Calculated properties

The Zr$_{La}$-Ge$_{La}$ complex in hexagonal La$_2$O$_3$ was studied in PBE0, where its complex binding energy (positive = bound) for (Ge$_{La}$–Zr$_{La}$)$^{2+}$ from Ge$_{La}^{1+}$ + Zr$_{La}^{1+}$ equals 0.30 eV and its complex binding energy (positive = bound) for (Ge$_{La}$–Zr$_{La}$)$^{2-}$ from Ge$_{La}^{3-}$ + Zr$_{La}^{1+}$ equals 0.82 eV. Within PBE0, the F$_{O}$-Ca$_{Zr}$ complex in m-ZrO$_2$ is found to have a complex binding energy (positive = bound) for (Ca$_{Zr}$–F$_{O}$)$^{1-}$ from Ca$_{Zr}^{2-}$ + F$_{O}^{1+}$ of 0.88 eV. Within PBE0, the Sc$_{Hf}$-Al$_{Hf}$ complex in ZrHfO$_4$ in Pc, No. 7 (chemically ordered alloy) (remark: the host may rearrange around Al_Hf–Sc_Hf(+1); the host may rearrange around Al_Hf(+1)) is found to have a complex binding energy (positive = bound) for (Al$_{Hf}$–Sc$_{Hf}$)$^{1+}$ from Al$_{Hf}^{1+}$ + Sc$_{Hf}^{0}$ of 1.47 eV. Within DFT-r2SCAN, the Zn$_{Ga}$-S$_{P}$ complex in 3C-GaP is found to have a complex binding energy (positive = bound) for (S$_{P}$–Zn$_{Ga}$)$^{0}$ from S$_{P}^{1+}$ + Zn$_{Ga}^{1-}$ of 0.60 eV. Within DFT-HSE06, the Al$_{Si}$-Al$_{Si}$ complex in hafnon (HfSiO$_4$) (remark: the host may rearrange around Al_Si–Al_Si(+2)) is found to have a complex binding energy (positive = bound) for E$_F$ at the VBM of 0.91 eV. Within DFT-HSE06, the Cu$_{i}$-La$_{Al}$ complex in α-Al$_2$O$_3$ in R$\bar{3}$c, No. 167 (remark: the host may rearrange around La_Al–Cu_i(-1); the host may rearrange around Cu_i(-1)) is found to have a complex binding energy (positive = bound) for (La$_{Al}$–Cu$_{i}$)$^{1-}$ from La$_{Al}^{0}$ + Cu$_{i}^{1-}$ of 0.75 eV. Within DFT-HSE06, the Zn$_{Ga}$-Sn$_{In}$ complex in ZnGaInO$_4$ in P2/m, No. 10 (chemically ordered alloy) is found to have a complex binding energy (positive = bound) for E$_F$ at the VBM of 0.02 eV, a complex binding energy (positive = bound) for E$_F$ at midgap of 0.32 eV, a complex binding energy (positive = bound) for E$_F$ at the CBM of 0.32 eV and a complex binding energy (positive = bound) for neutral pair from neutral constituents of 2.70 eV. Within DFT-HSE06, the Va$_{La}$-Ca$_{La}$ complex in rhombohedral AlLaO$_3$ (remark: Ca_La–v_La(-4) may not be converged) is found to have a complex binding energy (positive = bound) for (Ca$_{La}$–Va$_{La}$)$^{4-}$ from Ca$_{La}^{1-}$ + Va$_{La}^{3-}$ of -0.42 eV.